With r²SCAN, we obtain for Co2Fe3Mn3Ni4 (space group P4/mmm) a unit cell volume (12 atoms) of 143.3 Å³ and a volume per atom of 11.94 Å³.
With r²SCAN, we obtain for Y3HfGa12 (space group P4/mmm) a unit cell volume of 296.3 Å³, a number of atoms in the cell of 16 and a volume per atom of 18.52 Å³.
With GGA-PBEsol, we obtain for InIrLi2 (space group I4/mmm) a unit cell volume (8 atoms) of 120.2 Å³.
With SevenNet-l3i5 (machine-learned potential), we obtain for Ge3Pt2Si (space group Pn-3m) a unit cell volume of 211.3 Å³ and a number of atoms in the cell of 12.
With SevenNet-l3i5 (machine-learned potential), we obtain for B2 AuZn (space group Pm-3m) a unit cell volume of 32.55 Å³, a number of formula units Z of 1 and a volume per atom of 16.27 Å³.
Calculations on HfPtSi (space group Pnma) with r²SCAN yield a unit cell volume of 192.0 Å³, a number of formula units Z of 4 and a volume per atom of 16.00 Å³.
With r2SCAN+rVV10, we obtain for SnNb2O6 (space group C2/c) a unit cell volume (Z = 4) of 462.6 Å³ and a volume per atom of 12.85 Å³.
Calculations on CuSe2Ti (space group Cm) with r²SCAN yield a unit cell volume (Z = 4) of 311.2 Å³ and a volume per atom of 19.45 Å³.
Calculations on Al2CdTe4 (space group P-42m) with PET-MAD-S 1.6 (machine-learned potential) yield a unit cell volume of 229.7 Å³ and a number of formula units Z of 1.
Calculations on Ba2HfO6Ti (space group Fm-3m) with revPBE yield a unit cell volume of 566.1 Å³ and a number of formula units Z of 4.
With r²SCAN, we obtain for Ag2Al7Mg3 (space group R-3m) a unit cell volume (hexagonal axes, Z = 3) of 659.2 Å³.
With r2SCAN+rVV10, we obtain for Ca2N3V (space group Cmc2_1) a unit cell volume of 310.8 Å³ and a number of atoms in the cell of 24.
With r²SCAN, we obtain for Ta3WO (space group P4/mmm) a unit cell volume of 74.70 Å³ and a number of formula units Z of 1.
With rev-vdW-DF2, we obtain for C2NbP (space group P6_3mc) a unit cell volume (Z = 2) of 94.22 Å³.
With PBE+D3(BJ), we obtain for Al4SSe3 (space group P3m1) a unit cell volume of 188.8 Å³ and a number of formula units Z of 1.
With SevenNet-l3i5 (machine-learned potential), we obtain for NiAs-type VS (space group P63/mmc) a unit cell volume of 53.33 Å³ and a number of atoms in the cell of 4.
With r²SCAN, we obtain for Sc3Sn (space group Pm-3m) a unit cell volume of 91.95 Å³ and a number of formula units Z of 1.
Calculations on beta-Ag2Te (space group P21/c) with PET-MAD-S 1.6 (machine-learned potential) yield a unit cell volume (Z = 4) of 277.4 Å³.
Calculations on Pb4Sb3 (space group R-3m) with rev-vdW-DF2 yield a unit cell volume (hexagonal axes, Z = 3) of 693.2 Å³.
With PET-MAD-S 1.6 (machine-learned potential), we obtain for NbSi6TaTi (space group P2) a unit cell volume of 127.8 Å³ and a number of formula units Z of 1.
Calculations on CaGa2N4Si (space group I-42m) with SevenNet-l3i5 (machine-learned potential) yield a unit cell volume of 193.7 Å³ and a number of atoms in the cell of 16.
Calculations on Mn2O7Se (space group P-3) with r2SCAN+U+rVV10 yield a unit cell volume of 242.4 Å³ and a number of atoms in the cell of 20.
With PET-OMat-S (machine-learned potential), we obtain for MnMo5 (space group Cmmm) (remark: not the ground state) a unit cell volume of 180.3 Å³ and a number of atoms in the cell of 12.
Calculations on Ga4Al4AsPSb6 (space group Cm) with GGA-PBEsol yield a unit cell volume of 868.0 Å³ and a number of atoms in the cell of 32.